[DFT-PBEsol] Ca2SO (space group Pmma): unit-cell volume = 142.5 Å³, number of atoms in the cell = 8
[r2SCAN+rVV10] RhBi2 (space group P-1): unit cell volume = 305.0 Å³, number of formula units Z = 4, volume per atom = 25.42 Å³
[DFT-PBE] Co4NbZrSi4 (space group C2/m): unit cell volume = 266.0 Å³, number of formula units Z = 2
[DFT-r2SCAN] ZrSiO4 (space group P63mc): conventional cell volume = 279.9 Å³, number of atoms in the cell = 12, volume per atom = 23.32 Å³
[DFT-PBEsol] Na3LiSr2Se4 (space group Cm): conventional cell volume = 524.3 Å³, number of formula units Z = 2
[DFT-PBEsol] BaSr4Au2O8 (space group I4/mmm): volume of the unit cell = 459.8 Å³, number of atoms in the cell = 30
[DFT-r2SCAN] K2SrSnI6 (space group C2): cell volume V = 964.4 Å³, number of atoms in the cell = 20, volume per atom = 48.22 Å³
[DFT-PBE] A15 Mo3Si: unit-cell volume = 118.1 Å³, number of atoms in the cell = 8
[DFT-r2SCAN] AgZnF5 (space group P21/c): volume of the conventional unit cell (Z = 4) = 394.0 Å³
[DFT-HSE06] beta-ZnMoO4: unit cell volume (Z = 2) = 131.9 Å³, volume per atom = 10.99 Å³
[r2SCAN+SOC] Sc3Ru2Tl (space group P4/mmm): volume of the unit cell (6 atoms) = 110.4 Å³
[r2SCAN+rVV10] CaLaRuZn4 (space group P4/nmm): unit-cell volume (Z = 2) = 268.9 Å³
[DFT-r2SCAN] ordered In0.5Ga0.5P (space group Cmmm): unit cell volume (16 atoms) = 307.8 Å³
[DFT-r2SCAN] Na3Sr3AsPSb (space group P-6): cell volume V = 251.2 Å³, number of atoms in the cell = 9, volume per atom = 27.91 Å³
[DFT-r2SCAN] CsHoSiS4 (space group P212121): volume of the conventional unit cell = 755.7 Å³, number of atoms in the cell = 28
[DFT-r2SCAN] YbRhIn2 (space group Cmcm): volume of the conventional unit cell (16 atoms) = 347.4 Å³
[DFT-HSE06] InAlGa3BP6 (space group Cm): unit-cell volume = 471.1 Å³, number of atoms in the cell = 24, volume per atom = 19.63 Å³
[DFT-PBE] SrNi2As2 (space group Fmmm): unit cell volume = 366.3 Å³, number of atoms in the cell = 20
[DFT-r2SCAN] In3WN5 (space group P21): cell volume V = 589.7 Å³, number of formula units Z = 4
[r2SCANh] PbZrO3 (space group Pbam): volume of the conventional unit cell (40 atoms) = 572.4 Å³, volume per atom = 14.31 Å³
[MS0] MgGa (space group Cmcm): cell volume (Z = 4) = 152.3 Å³
[HISS] PrNiSi (space group I41md): volume of the conventional unit cell = 233.3 Å³, number of formula units Z = 4
[DFT-HSE06] La2YSb3O8I2 (space group I4mm): cell volume V = 588.0 Å³, number of formula units Z = 2
[DFT-HSE06] BaIn2O4 (space group Fd-3m): conventional cell volume = 893.8 Å³, number of atoms in the cell = 56
[r2SCAN+rVV10] CdInGaTe4 (space group I-4): volume of the unit cell = 475.9 Å³, number of formula units Z = 2, volume per atom = 33.99 Å³
[MEAM (force field)] PtNi6 (space group C2/m): unit cell volume (14 atoms) = 162.3 Å³, volume per atom = 11.60 Å³
[MACE-MPA-0 (machine-learned potential)] BaCaIrAgN (space group Imma): volume of the unit cell = 465.3 Å³, number of atoms in the cell = 20
[DFT-r2SCAN] TbBiNb2O8 (space group P2): cell volume = 152.9 Å³, number of formula units Z = 1, volume per atom = 12.74 Å³
[optB86b-vdW] Sc3PtZn2 (space group P-3m1): volume of the conventional unit cell (Z = 1) = 107.6 Å³, volume per atom = 17.93 Å³
[DFT-PBE] HfZrO4 (space group I-4m2): conventional cell volume = 172.4 Å³, number of atoms in the cell = 12
[DFT-r2SCAN] Hf4In2CO (space group P-3m1): unit cell volume = 137.2 Å³, number of formula units Z = 1, volume per atom = 17.15 Å³
[DFT-PBEsol] Fe2PtNi (space group P4/mmm): unit cell volume (4 atoms) = 48.59 Å³